First-principles data

r²SCAN run on CuGaSeS in I2₁2₁2₁, no. 24, for T = 300 K finished: ω at 50% κph accumulation (100 nm grains) = 50 cm-1, ω at 90% κph accumulation (100 nm grains) = 95 cm-1
r²SCAN+rVV10 run on LaI2F in R3m finished: formation energy = -2.73 eV/atom
r²SCAN run on Cu₂HfSe₂S in C2/m, no. 12 finished: energy above the ground-state hull = 5 meV atom⁻¹, cohesive energy Ec = 4.61 eV/atom, density = 6.79 g/cm3, SOC-corrected formation energy = -0.912 eV/atom
r²SCAN+rVV10 run on CH₃N₅OZn in Pbcm, no. 57 finished: c-axis electron effective mass = 2.4 m_0, electron mass parallel to the a-axis = 3.4 m_0, electron effective mass along b = 3.7 m_0